Calculated properties

compound, space group, functional, local spin moment on V [Bohr magnetons]
rock-salt VO, Fm-3m, revPBE, 1.82